Computed values

With r2SCAN, we obtain for Fe$_2$CuGe (space group P4/mmm, No. 123) a unit cell volume (Z = 1) of 49.32 Å³.
With PBEsol, we obtain for Ba$_3$ZrNb$_2$O$_9$ (space group P$\bar{3}$m1, No. 164) a unit cell volume (15 atoms) of 207.9 Å³.
With r2SCAN, we obtain for PdPt$_2$Cu (space group Cmmm, No. 65) a volume of the unit cell (Z = 2) of 114.7 Å³.
Calculations on ordered Na$_{0.5}$Li$_{0.5}$Cl (space group P4$_1$2$_1$2, No. 92) with r2SCAN yield a volume of the conventional unit cell of 313.4 Å³, a number of atoms in the cell of 16 and a volume per atom of 19.59 Å³.
With r²SCAN+U+rVV10, we obtain for Ti2ICl5 (space group Amm2) a conventional cell volume of 436.2 Å³ and a number of formula units Z of 2.
With optPBE-vdW, we obtain for Ag$_2$HgGeSOTe$_2$ (space group P1, No. 1) a unit cell volume (8 atoms) of 200.9 Å³.
Calculations on BaInPF (space group R$\bar{3}$m, No. 166) with r2SCAN yield a volume of the unit cell (hexagonal axes, 24 atoms) of 602.4 Å³ and a volume per atom of 25.10 Å³.
With SevenNet-l3i5 (machine-learned potential), we obtain for ordered CoP$_{0.5}$As$_{0.5}$ (space group Pmn2$_1$, No. 31) a volume of the conventional unit cell (8 atoms) of 99.20 Å³.
Calculations on thortveitite-type Sc$_2$Ge$_2$O$_7$ with SevenNet-l3i5 (machine-learned potential) yield a unit cell volume (22 atoms) of 282.9 Å³ and a volume per atom of 12.86 Å³.
With r²SCAN+D3(BJ)-ATM, we obtain for RbTlS (space group R3m, No. 160) a cell volume V (hexagonal axes) of 301.5 Å³, a number of atoms in the cell of 9 and a volume per atom of 33.50 Å³.
Calculations on ZrSbSe (space group Immm) with MS-PBEl yield a volume of the conventional unit cell (Z = 4) of 280.6 Å³ and a volume per atom of 23.38 Å³.
With r2SCAN, we obtain for BaY$_2$In$_2$ (space group P4/mbm, No. 127) a cell volume (10 atoms) of 309.6 Å³ and a volume per atom of 30.96 Å³.
With r2SCAN, we obtain for delafossite CuInO$_2$ (space group R$\bar{3}$m, No. 166) a unit cell volume (hexagonal axes, 12 atoms) of 164.0 Å³ and a volume per atom of 13.67 Å³.
Calculations on SiGe$_2$N$_4$ (space group P2$_1$/m, No. 11) with PBE yield a unit cell volume of 167.5 Å³ and a number of atoms in the cell of 14.
Calculations on Sr$_2$CuAsTe (space group P6$_3$/mmc, No. 194) with r²SCAN+rVV10 yield a unit cell volume of 273.7 Å³ and a number of atoms in the cell of 10.
With revPBE, we obtain for AgIO$_3$ (space group Pca2$_1$, No. 29) a cell volume V (40 atoms) of 772.0 Å³ and a volume per atom of 19.30 Å³.
With r2SCAN, we obtain for Y6Mg23As (space group Fm-3m) a unit cell volume (120 atoms) of 2914 Å³.
With HSE06, we obtain for BaBiSb (space group C2/c, No. 15) a unit cell volume (12 atoms) of 414.4 Å³.
With HSE06, we obtain for jacobsite (MnFe$_2$O$_4$) a unit cell volume of 616.0 Å³ and a number of atoms in the cell of 56.
Calculations on PrMo$_2$Si$_2$C (space group P4/mmm, No. 123) with PET-OMat-S (machine-learned potential) yield a unit cell volume (Z = 1) of 97.59 Å³.
Calculations on K$_3$Ta$_2$AsO$_9$ (space group P$\bar{3}$m1, No. 164) with optB88-vdW yield a cell volume V of 181.8 Å³ and a number of atoms in the cell of 15.
With PBE, we obtain for Al$_3$InB$_2$P$_2$As$_4$ (space group C2, No. 5) a cell volume V of 482.5 Å³ and a number of formula units Z of 2.
With r2SCAN, we obtain for Sc$_2$Ir$_3$Ga (space group P6$_3$/mmc, No. 194) a unit-cell volume (Z = 2) of 196.4 Å³ and a volume per atom of 16.37 Å³.
With r2SCAN, we obtain for RuRh2Ga3 (space group P4/mmm) a conventional cell volume of 80.89 Å³ and a number of formula units Z of 1.